Calculated properties

r2SCAN meta-GGA run on Ca2CuSn2 (space group C2/m, monoclinic) finished: unit-cell volume = 506.2 Å³, number of atoms in the cell = 20
r2SCAN meta-GGA run on LiTl2GaF6 (space group P-3m1, trigonal) finished: unit-cell volume = 150.9 Å³, number of atoms in the cell = 10
DFT (PBEsol) run on FeAu7 (space group Fm-3m, cubic) (remark: not the ground state) finished: unit-cell volume (Z = 4) = 530.1 Å³
r2SCAN+rVV10 run on Mg3Bi2S2Cl8 (space group C2/m, monoclinic) finished: unit-cell volume (Z = 2) = 727.2 Å³